When MnSiP (Aea2, No. 41) is calculated with r²SCAN, the cell volume is 579.8 Å³ and the number of formula units Z is 16.